Crystal; Space group; Method; Remark; Result
Ca16Fe5Ti11O47; P1; r2SCAN+U; -; "unit cell volume 892.7 Å³; number of atoms in the cell 79"
CdCo₂O₃; P3m1; TM; not the ground state; unit cell volume (Z = 1) 78.48 Å³
strontium metavanadate; C2/m; r2SCAN+D3(BJ)-ATM; -; "unit cell volume (18 atoms) 232.2 Å³; volume per atom 12.90 Å³"
anti-CdCl2-type yttrium hypocarbide; -; PBEsol; -; "unit cell volume (hexagonal axes) 200.6 Å³; number of atoms in the cell 9"
Ni₂GeSi; P2₁/m; PBEsol; -; "unit cell volume 99.84 Å³; number of atoms in the cell 8"
Sn₄S₃Se; Imm2; rev-vdW-DF2; -; unit cell volume (16 atoms) 396.8 Å³
RaAg₂SnSe₄; I222; PET-MAD-S 1.6 (machine-learned potential); -; "unit cell volume 480.6 Å³; number of atoms in the cell 16"
TaNO; C2/m; PBE; -; unit cell volume (Z = 8) 330.1 Å³
ThNiIrGa₂; P4/nmm; r²SCAN; -; unit cell volume (10 atoms) 175.1 Å³
chalcopyrite BeSnAs₂; -; HSE06; -; "unit cell volume 353.4 Å³; number of atoms in the cell 16"
NaV3Se4; C2/m; r2SCAN+rVV10; -; "unit cell volume 304.0 Å³; number of atoms in the cell 16"
B2 TiCo; -; r²SCAN; -; "unit cell volume 26.68 Å³; number of formula units Z 1"
Hf2SnSe6; P-31m; rVV10; -; "unit cell volume 237.2 Å³; number of formula units Z 1; volume per atom 26.35 Å³"
MgTa₂S₆; C2/m; r²SCAN; -; unit cell volume (18 atoms) 466.6 Å³
3R-niobium(IV) selenide; -; rev-vdW-DF2; -; "unit cell volume (hexagonal axes) 196.6 Å³; number of atoms in the cell 9"
CdZn₃Se₄; Amm2; PET-OMat-S+D3(BJ) (machine-learned potential); -; "unit cell volume 406.0 Å³; number of formula units Z 2"